First-principles data

## MnCo4 [#166]
MACE-MPA-0 (machine-learned potential) results
unit cell volume (hexagonal axes, Z = 3): 162.5 Å³
volume per atom: 10.83 Å³

## SrZrPI [#160]
DFT (r2SCAN) results
cell volume (hexagonal axes): 331.5 Å³
number of formula units Z: 3

## HgSnN2 [#122]
MS-B86bl results
volume of the unit cell: 263.7 Å³
number of formula units Z: 4

## Sn2SSe [#31]
DFT-PBEsol results
unit cell volume (8 atoms): 196.9 Å³

## BaGaPO [#156]
PBEsol+D3(BJ) results
cell volume: 84.52 Å³
number of formula units Z: 1

## AsGaSe2Te [#160]
PBE+D3(BJ) results
volume of the conventional unit cell (hexagonal axes, 15 atoms): 353.1 Å³

## EuLu3Al4 [#139]
DFT (r2SCAN) results
cell volume (Z = 2): 359.0 Å³

## Sc4ZrN2 [P3m1]
DFT (r2SCAN) results
cell volume V (7 atoms): 118.4 Å³

## VMoPt4 [Pmmm]
HISS results
conventional cell volume (6 atoms): 86.61 Å³

## Yb2Ti2O5Se2 [C2/m]
DFT (r2SCAN) results
unit cell volume: 339.9 Å³
number of formula units Z: 2

## Sc3PtAu2 [#164]
DFT (LDA) results
volume of the unit cell: 106.5 Å³
number of formula units Z: 1

## PdS2F [C2221]
MS-PBEl results
cell volume (16 atoms): 270.3 Å³

## Mo2VTe6 [#12]
rev-vdW-DF2 results
volume of the unit cell: 464.9 Å³
number of atoms in the cell: 18

## Y6SbP4 [Cmcm]
DFT (r2SCAN) results
volume of the conventional unit cell: 1096 Å³
number of atoms in the cell: 44
volume per atom: 24.91 Å³

## TaW2Mo8 [#12]
MACE-MPA-0 (machine-learned potential) results
cell volume V: 351.3 Å³
number of atoms in the cell: 22
volume per atom: 15.97 Å³

## BaMg2O3 [#71]
WC results
cell volume V: 160.4 Å³
number of atoms in the cell: 12
volume per atom: 13.37 Å³